With DFT-r2SCAN, we obtain for CaU₂WO₁₀ (P1) an energy of formation of -2.99 eV/atom.

With r2SCAN+U, we obtain for CrOsO₄ (Cmmm) a volume of 10.3 Å³/atom.

With DFT-r2SCAN, we obtain for LaMg2H7 (P41212) a density of 3.06 g/cm³, an energy above competing phases of 133 meV/atom and a cohesive energy of 2.67 eV/atom. When it is measured, the density is 3.349 g/cm³.

With PET-OMAD-S (machine-learned potential), we obtain for ScCuSn (F-43m) a longitudinal speed of sound in a polycrystal of 4.865 km/s, a transverse speed of sound in a polycrystal of 2.873 km/s and an elastic Debye temperature of 352.9 K.

With DFT-r2SCAN, we obtain for NpIr2Si2 (P4/nmm) a volume of 16.9 Å³/atom.

With r2SCAN+U, we obtain for MnWI₅ (Cmme) a density of 4.67 g/cm³.

Calculations on the (0001) surface of Cs2Pt7 (P6/m) with DFT-r2SCAN yield a work function of 1.85 eV.

Calculations on GeP₃ (R3̄m) (on the lattice of SnP3) with DFT-PBEsol yield a resistivity from phonons at 300 K (in the basal plane) of 50.44 μΩ cm, a resistivity from phonons at 300 K (along c) of 27.59 μΩ cm, an electron-phonon coupling constant λ of 0.548 and an electrons' mean free path at 300 K of 6.715 nm.

Calculations on corundum-type In2O3 (R-3c) with DFT-PBE (remark: doubtful) yield a static permittivity of 13.8.

Calculations on CsCl-type TaMo with PET-OMAD-S (machine-learned potential) (remark: without LO-TO splitting) yield a top optical phonon of 226 cm-1.

With DFT-r2SCAN, we obtain for LaTaO₄ (C2/c) a net moment of 0.00 μB/atom.

Calculations on L10 PdZn (P4/mmm) with DFT-r2SCAN yield a phonon-limited resistivity at 300 K of 3.9 μΩ cm.